Calculated properties

When GaY2LiO [P4/mmm, #123] is calculated with DFT (r2SCAN), the volume of the unit cell is 89.85 Å³, the number of formula units Z is 1 and the volume per atom is 17.97 Å³.